Calculated properties

Task: estimate the DFT (r2SCAN) result for orthorhombic GaCaP in Pnma (remark: has imaginary modes; may be too low, without LO-TO splitting).
Answer: maximum phonon frequency 349 1/cm

Q: What does r²SCAN with HSE06 band edges give for the N_O defect in rhombohedral AlGa3O6 in R-3 (Wyckoff position 18f (0.0, 0.3, 0.38)) (remark: further charges may be stable)?
A: The (0/-1) CTL above the VBM is 2.37 eV and the (0/-1) CTL below the CBM is 2.90 eV.

In the lab, FeF2 (tetragonal, P42/mnm) shows a refractive index of 1.514 (single crystal, at 589 nm, in the basal plane, 298 K).
Task: estimate the hybrid DFT (HSE06) result for FeF2 in Pbcn.
Answer: high-frequency dielectric constant 2.41, refraction index 1.55, birefringence 0.015, sub-gap reflectivity R 0.047 and electronic polarizability αe 2.80 Å³ per formula unit

Task: estimate the DFT (PBEsol) result for Y6BeI12 in R-3.
Answer: bulk modulus B 18 GPa

Q: What does MACE-MPA-0 (machine-learned potential) give for rhombohedral GaAu2PdSc4 in R-3m?
A: The G_VRH is 34.99 GPa, the VRH-averaged elastic modulus E is 91.74 GPa, the elastic constant C11 is 136.1 GPa, the elastic constant C12 is 57.77 GPa, the elastic constant C13 is 49.32 GPa and the elastic constant C33 is 142.8 GPa.

Task: estimate the SevenNet-0 (machine-learned potential) result for monoclinic IrCoSb2Te2 in P21.
Answer: polycrystalline shear wave velocity 1.831 km/s and Debye temperature from elastic wave velocities 219.8 K

Q: What does r²SCAN+DMFT at 600 K with a fixed double counting give for D03 Co3Fe?
A: The magnetic-ion share of the DMFT DOS at the gap edge where that share is smaller (0 if gapless or if a wide band sets the gap) is 0.00 % and the average long-lived magnetic moment of the Fe atoms from DMFT is 2.22 Bohr magnetons.

Q: What does DFT (r2SCAN) give for RbErO2 in R-3m (at 300 K)?
A: The phonon thermal conductivity (κph) is 8.9 W m⁻¹ K⁻¹, the κ_lat without phonon-isotope scattering is 9.0 W m⁻¹ K⁻¹, the lattice thermal conductivity including grain-boundary scattering (100 nm grains) is 6.6 W m⁻¹ K⁻¹, the lattice thermal diffusivity αL is 4.1 mm²/s, the CV/V is 2.17 MJ/(m³ K) and the heat-capacity-weighted anharmonic linewidth (% of frequency) is 1.7.

Task: estimate the DFT (r2SCAN) result for orthorhombic Pt2Pd3Ca8 in Cmmm.
Answer: calculated band gap with SOC 0.00 eV

Task: estimate the DFT (r2SCAN) result for TiVB4 in Immm.
Answer: imaginary part of the interband dielectric function at 3 eV 13 and imaginary part of the interband dielectric function at 5 eV 9.3

Q: What does DFT (r2SCAN) give for orthorhombic ZnCu2GeSe2S2 in Pmn21?
A: The stiffness coefficient c11 is 125 GPa, the stiffness coefficient c12 is 54.0 GPa, the stiffness coefficient c13 is 40.6 GPa, the stiffness coefficient c22 is 117 GPa, the stiffness coefficient c23 is 41.8 GPa and the stiffness coefficient c33 is 151 GPa.

Q: What does DFT (r2SCAN) give for the 119Sn Mössbauer spectrum of Zr6IrSn2 in P-62m?
A: The Sn IS vs. CaSnO3 or SnO2 is 1.71 mm/s, the quadrupole splitting (QS) at the Sn site is -1.22 mm/s, the electric field gradient Vzz at Sn is 14.7 ×10²¹ V/m² and the asymmetry parameter η of the Sn EFG tensor is 0.00.